We ran DFT-r2SCAN on a (110) film of Pd3In2Sb (about 12 Å thick (on the ordered crystal's own axes)) and found that its density of states within about 0.2 eV of the Fermi energy is 0.427 states/eV per atom.

When an oxygen-on-fluorine substitution in tetragonal BrF₄K (space group I4/mcm) (1 of 16 replaced) is calculated with DFT-PBEsol, the total spin moment per cell is 1 μ_B and the largest atomic spin magnetic moment is 0.382 μ_B.